Calculated properties

compound & symmetry & method & remark & result \\
\hline
rutile MgF$_2$ & - & PET-OMat-S (machine-learned potential) & - & unit cell volume 68.16 Å³; number of formula units Z 2; volume per atom 11.36 Å³ \\
Zr$_2$Be$_2$P$_3$ & R$\bar{3}$m & r2SCAN & - & cell volume (hexagonal axes, Z = 3) 327.6 Å³ \\
GaBSb$_2$ & P3m1 & LDA & - & volume of the conventional unit cell 89.46 Å³; number of atoms in the cell 4 \\
TiAlH$_6$ & R$\bar{3}$ & BEEF-vdW & doubtful: it relaxed to a cell whose proportions differ from the given one's by over 8% & volume of the conventional unit cell (hexagonal axes, Z = 3) 213.6 Å³; volume per atom 8.900 Å³ \\
LiAg$_3$Ir$_4$(SO$_4$)$_8$ & C2/m & HSE06 & - & unit-cell volume (96 atoms) 1246 Å³ \\
HfNb2Ru3N6 & P312 & PBEsol & - & cell volume (Z = 1) 122.4 Å³ \\
HgHfN$_2$ & R$\bar{3}$m & PBEsol & - & cell volume V (hexagonal axes, Z = 3) 176.9 Å³ \\
Sc$_2$InN$_3$ & C2/m & HSE06 & - & cell volume V 281.0 Å³; number of formula units Z 4 \\
YTaC2 & R-3m & LDA & - & volume of the unit cell (hexagonal axes, Z = 3) 151.1 Å³ \\
DyMn2Si2 & I4/mmm & PBEsol & - & unit cell volume (Z = 2) 150.5 Å³ \\
Hf$_8$Cd$_2$Al$_2$N$_5$ & P3m1 & r2SCAN & - & unit cell volume (Z = 1) 259.1 Å³; volume per atom 15.24 Å³ \\
chalcopyrite ZnGeN$_2$ & - & r²SCAN+rVV10 & - & unit-cell volume (16 atoms) 179.8 Å³ \\
MgZnO$_2$ & P$\bar{4}$m2 & HSE06 & - & conventional cell volume 47.48 Å³; number of formula units Z 1; volume per atom 11.87 Å³ \\
spinel MgAl$_2$S$_4$ & - & PET-MAD-S 1.6 (machine-learned potential) & - & unit cell volume 1059 Å³; number of formula units Z 8 \\
Ca$_2$N & R$\bar{3}$m & PBE0 & - & cell volume V (hexagonal axes) 217.1 Å³; number of atoms in the cell 9; volume per atom 24.12 Å³ \\
CaTaN2 & R-3m & r2SCAN & - & cell volume (hexagonal axes, 12 atoms) 144.1 Å³; volume per atom 12.01 Å³ \\